r2SCAN run on MnAl2HfO6 [R3] (remark: not the ground state) finished: volume of the unit cell (hexagonal axes) = 296.9 Å³, number of atoms in the cell = 30
PET-MAD-S 1.6 (machine-learned potential) run on HfZr2Se4 [P1] finished: volume of the unit cell (14 atoms) = 316.9 Å³